DFT results

At the LDA level, In₃Ga₂Al₂P₇ (R3m, #160) shows a conventional cell volume (hexagonal axes, 42 atoms) of 921.5 Å³.